Simulation summary

HSE gives CsP<sub>2</sub>IO<sub>8</sub> (C2/m) a calculated band gap of 3.66 eV.
HSE predicts that double perovskite Sr<sub>2</sub>ScReO<sub>6</sub> has a calculated band gap of 1.32 eV.
r²SCAN gives MgLa<sub>2</sub>MoO<sub>6</sub> (R-3) a calculated band gap of 0.00 eV.
r²SCAN predicts that Sr<sub>2</sub>HoTaO<sub>6</sub> (P2<sub>1</sub>/c) (remark: 4f levels left out) has a calculated band gap of 4.43 eV.
r2SCAN+rVV10 predicts that C<sub>6</sub>H<sub>4</sub>N<sub>3</sub>Cl (P-1) has a calculated band gap of 2.98 eV.
r2SCAN+D4 gives CsK<sub>2</sub>OI (P4/mmm) a calculated band gap of 0.92 eV.
r²SCAN gives CdS (R3m) (at 4.5 GPa) a calculated band gap of 1.75 eV. In the lab, CdS (wurtzite, P63mc) at ambient pressure shows a band gap of 2.41 eV (300 K).
r²SCAN predicts that Mg<sub>2</sub>NiRhAs<sub>2</sub> (P-4m2) has a calculated band gap of 0.00 eV.
BLYP predicts that Y<sub>2</sub>Ga<sub>4</sub>ScAlN<sub>8</sub> (Amm2) (ε = -3% along [001], all other strain components zero) has a calculated band gap of 1.71 eV.
HSE gives Cs<sub>2</sub>NiMnS<sub>4</sub> (Fddd) a calculated band gap of 0.00 eV.
vdW-DF3-opt1 gives Mo<sub>5</sub>Ni<sub>4</sub> (I4/mmm) a calculated band gap of 0.00 eV.
evGW0@r2SCAN predicts that NiAs-type BaO ((11-20) in-plane biaxial strain of -1.6%) has a calculated band gap of 3.92 eV. Experimentally, unstrained BaO (Fm-3m) has a band gap of 4.2 eV (single crystal).
HSE predicts that TlMgPO4·6H2O (Pmn21) has a calculated band gap of 6.11 eV.
r²SCAN predicts that Cu<sub>3</sub>Au<sub>3</sub>Zn (P6<sub>3</sub>/m) has a calculated band gap of 0.00 eV.
r2SCAN0 gives MgZnO<sub>2</sub> (P3m1) ((0001) in-plane biaxial strain of +1%) a calculated band gap of 4.35 eV. As measured, Mg0.5Zn0.5O (alloy) has a band gap of 4.5 eV (film, metastable solid solution).
r²SCAN gives InB<sub>3</sub>N<sub>4</sub> (Cm) a calculated band gap of 0.52 eV.